According to r2SCAN+U, CaCoMg30O32 (space group #123) has a μ_Co of 2.61 Bohr magnetons. According to DFT (r2SCAN), Ru7Sb6Yb4 (space group #229) has a μ_Yb of 0.42 Bohr magnetons. At the r2SCAN+U level, CrF5Mn (space group #15) shows a μ_Mn of 4.18 Bohr magnetons and a μ_Cr of 2.43 Bohr magnetons. According to r2SCAN+U, AcNiO6Tc (space group #149) has a μ_Ni of 1.64 Bohr magnetons and a μ_O of 0.04 Bohr magnetons. According to r2SCAN+rVV10, NpTe (space group Pm-3m) has a μ_Np of 4.26 Bohr magnetons and a μ_Te of -0.06 Bohr magnetons. According to r2SCAN+U, Br6CeNa2Rb (space group #146) has a μ_Ce of 1.01 Bohr magnetons. According to DFT (r2SCAN), AmO6Sr2Ta (space group #14) has a μ_Am of 5.36 Bohr magnetons. At the DFT (r2SCAN) level, ZrCo8Zn3 (space group P3m1) shows a μ_Zr of -0.38 Bohr magnetons. According to DFT (r2SCAN), RhRu2V3 (space group #123) has a μ_Ru of -0.25 Bohr magnetons and a μ_Rh of 0.37 Bohr magnetons. According to DFT (r2SCAN), PbSc3(BO3)4 (space group R32) has a μ_Pb of 0.11 Bohr magnetons. At the DFT (r2SCAN) level, Al2Cr2MnMo (space group #99) shows a μ_Mo of -0.83 Bohr magnetons and a μ_Mn of 2.68 Bohr magnetons. At the r2SCAN+rVV10 level, Se6Tl2U2Zr (space group #12) shows a μ_U of 2.51 Bohr magnetons and a μ_Zr of 0.22 Bohr magnetons.